DFT results

Calculations on Ca1 Cu1 La1 Ni1 in No. 38 with DFT-PBEsol yield a calculated band gap of 0.00 eV.
Calculations on Co1 Ge1 Rh1 in No. 62 with DFT-r2SCAN yield a volume of 13.0 Å³ per atom.